First-principles data

formula; symmetry; theory; remark; result
yttrium indium ruthenium oxide (YInRu2O7); Imma, orthorhombic; r2SCAN meta-GGA; not the ground state; "unit cell volume (44 atoms) 511.5 Å³; volume per atom 11.62 Å³"
gold tin antimonide (AuSnSb); F-43m, cubic; PBEsol+D3; -; "volume of the conventional unit cell 297.6 Å³; number of formula units Z 4"
intermetallic LaAuGa2; Cmcm, orthorhombic; r2SCAN+rVV10; -; "unit cell volume 347.2 Å³; number of atoms in the cell 16"
promethium tantalum bromide (PmTaBr8); P-1, triclinic; r2SCAN meta-GGA; -; conventional cell volume (Z = 4) 1452 Å³
Mo2SeTe3; P3m1, trigonal; DFT-LDA; -; "unit cell volume 135.2 Å³; number of formula units Z 1"
CdMgS2; Pmn21; PET-OMat-S (machine-learned potential); -; "volume of the unit cell 196.5 Å³; number of atoms in the cell 8; volume per atom 24.57 Å³"
silicon monophosphide (SiP); P-3m1, trigonal; r2SCAN+D3(BJ); -; "unit-cell volume 81.67 Å³; number of formula units Z 2"
silver aluminum gallium sulfide (Ag2AlGaS4); C2/m, monoclinic; PET-OMAD-S (machine-learned potential); -; "volume of the conventional unit cell 313.8 Å³; number of atoms in the cell 16"
HfZrNi2Cu2In2; P-4m2, tetragonal; r2SCAN meta-GGA; -; unit cell volume (8 atoms) 125.2 Å³
Au5Ag4Sn; P3m1; r2SCAN meta-GGA; -; unit-cell volume (10 atoms) 202.9 Å³
yavapaiite-type BaGeP2O8; -; DFT-LDA; -; "volume of the conventional unit cell 296.2 Å³; number of atoms in the cell 24; volume per atom 12.34 Å³"
Na2SiAs2; Ibam, orthorhombic; r2SCAN meta-GGA; -; "unit cell volume 477.6 Å³; number of atoms in the cell 20"
hexagonal-diamond Ge; P63/mmc; r2SCAN meta-GGA; -; cell volume V (4 atoms) 91.47 Å³
Zr2TiSe6; P-31m; r2SCAN+rVV10; -; "cell volume V 220.9 Å³; number of atoms in the cell 9; volume per atom 24.55 Å³"
NaAgXeO2; P-1, triclinic; r2SCAN meta-GGA; -; "cell volume V (5 atoms) 124.8 Å³; volume per atom 24.97 Å³"
BaB2HfO6; R-3; HSE06 hybrid DFT; -; "volume of the unit cell (hexagonal axes, 30 atoms) 390.3 Å³; volume per atom 13.01 Å³"
CsPd3Se3S; P3m1, trigonal; r2SCAN meta-GGA; -; "conventional cell volume 231.3 Å³; number of atoms in the cell 8"
anhydrous calcium sulfate (CaSO4); F-43m, cubic; PBEsol+D3(BJ); -; "conventional cell volume 602.9 Å³; number of formula units Z 4"
stibnite diantimony trisulfide; -; r2SCAN+D3(BJ); -; unit cell volume (20 atoms) 492.2 Å³
2H-aluminium nitride; -; GGA-PBEsol; -; "unit cell volume 41.81 Å³; number of formula units Z 2"
lithium manganese oxide (Li5Mn6O12); P1, triclinic; r2SCAN+U; -; "unit cell volume 219.9 Å³; number of atoms in the cell 23"
Ba2NBr; R-3m, rhombohedral; GGA-PBEsol; -; "unit cell volume (hexagonal axes) 341.1 Å³; number of formula units Z 3"
K2H4CoS2O10; P-1, triclinic; N12; -; "unit cell volume 220.4 Å³; number of formula units Z 1; volume per atom 11.60 Å³"
MgZn3Se4; P-43m; r2SCANh; -; "unit cell volume 188.7 Å³; number of formula units Z 1; volume per atom 23.59 Å³"